Computed values

WNi2Ru (P4/mmm, no. 123) by DFT (r2SCAN) => width of hyperbolic range 0.00 eV, mean interband ε2 from 800 to 2500 nm 61
Y2Co3Si5 (Ibam) by DFT (r2SCAN) => Curie temperature 116 K, mean field temperature 221 K, Curie Weiss temperature 221 K, magnon bandwidth 329 meV
Rb6PuO6 (R-3, no. 148) by DFT (r2SCAN) => energy above hull 0.0 meV/atom, cohesive energy 3.81 eV/atom, density 5.06 g/cm³, formation energy with spin-orbit coupling -1.936 eV/atom
InAl5NAs5 (P3m1, no. 156) by SevenNet-0 (machine-learned potential) => volume 22.2 Å³ per atom